{"compound": "trigonal InSiS", "space_group": "P3̄m1", "method": "r2SCAN+rVV10", "unit cell volume [Å³]": 145.9, "number of atoms in the cell": 6}
{"compound": "orthorhombic Dy₂Ru₃Ge₅", "space_group": "Ibam", "method": "r2SCAN", "unit cell volume (40 atoms) [Å³]": 697.6, "volume per atom [Å³]": 17.44}
{"compound": "tetragonal Zr₂Ir₄ZnAl", "space_group": "I4/mmm", "method": "r2SCAN", "cell volume V [Å³]": 250.6, "number of atoms in the cell": 16}
{"compound": "tetragonal KLaHf₂O₆", "space_group": "I4̄2m", "method": "MACE-MPA-0 (machine-learned potential)", "unit cell volume [Å³]": 276.3, "number of atoms in the cell": 20}
{"compound": "rhombohedral CaHgAl₄Ge₂", "space_group": "R3̄m", "method": "PET-OMat-S (machine-learned potential)", "conventional cell volume (hexagonal axes, 24 atoms) [Å³]": 518.8}
{"compound": "BC8 Si", "method": "spline MEAM (force field)", "conventional cell volume [Å³]": 272.5, "number of atoms in the cell": 16}
{"compound": "rhombohedral FeAuF₆", "space_group": "R3̄", "method": "MACE-MPA-0 (machine-learned potential)", "cell volume (hexagonal axes) [Å³]": 367.5, "number of atoms in the cell": 24, "volume per atom [Å³]": 15.31}
{"compound": "MgS", "space_group": "P63mc", "method": "LDA", "cell volume V (Z = 4) [Å³]": 179.2}
{"compound": "monoclinic Ba₅RaAs₃I₃", "space_group": "Cm", "method": "HSE06", "volume of the unit cell (Z = 2) [Å³]": 1029}
{"compound": "trigonal Re₂SeTe₃", "space_group": "P3m1", "method": "rev-vdW-DF2", "conventional cell volume [Å³]": 146.6, "number of formula units Z": 1}
{"compound": "hexagonal CsIBr₂", "space_group": "P6₃/mmc", "method": "SCAN", "volume of the unit cell (Z = 2) [Å³]": 487.5}
{"compound": "monoclinic Ti₃CO", "space_group": "C2/c", "method": "r2SCAN", "volume of the conventional unit cell (40 atoms) [Å³]": 466.8}